compound  space group  case  theory  surface ionization energy [eV]
FeO (iron oxide)  C2/m  (111)-oriented surface, top layer FeO, then FeO, from the bulk band edges  r²SCAN+U  4.03
NiMnO2(OH)  Cmc21  (130) surface  r²SCAN  5.68
BiOSe(103)  I4/mmm  top layer OSe, then 2 Bi, from the bulk band edges  r²SCAN  4.97
hafnon (HfO4Si)  -  (110)-oriented surface, 4.6-Å-thick slab  r²SCAN  8.18
SrAs2O6  P-31m  (10-10) surface, ending in 2 O over As, from the bulk band edges  HSE  9.83
Cd2HgSSe2  P3m1  (11-20) surface, 8.5 Å film  GGA-PBEsol  5.64
Cu2Ga2Se3S  C2  (001) surface, ending in Cu over Se, from the bulk band edges  r²SCAN  5.02
CuAlO(AsO4)  P21/c  (100) surface, ending in Cu over O, from the bulk band edges  HSE  9.21
Ge8Se7S  P-1  (-112) surface, ending in Se3S over 4 Se, from the bulk band edges  HSE  5.44
Cu2O2S2Sr2Zn(101)  I4/mmm  top layer ZnO, then S, from the bulk band edges  HSE  5.06
In2HfO5 (indium hafnium oxide)  Pnma  (013)-oriented surface  r²SCAN  6.75
Y2AlCrO6  P21/c  (10-1) surface, ending in 2 O over O, from the bulk band edges  r²SCAN+U  5.48